Compound & Space group & Method & Remark & Result \\
\hline
C16H18Br2N2NiO2S4 & P-1, triclinic & r2SCAN+rVV10 & - & EFG tensor eigenvalue Vzz for Br 77.0 ×10²¹ V/m²; asymmetry parameter η of the Br EFG tensor 0.08; Br quadrupolar coupling magnitude 575 MHz; highest pure quadrupole resonance frequency of bromine 288 MHz \\
YZr2N3 & P-3m1 & DFT (PBEsol) & - & resistivity of a square wire of width 8 nm at 300 K 26.3 μΩ cm \\
TiCrC2 & R-3m, rhombohedral & r2SCAN meta-GGA & the magnetic order is undecided & net spin moment 0.4 Bohr magnetons per atom \\
PuPdPt2 & P4/mmm, tetragonal & r2SCAN meta-GGA & - & D(EF) 0.65 per eV per atom \\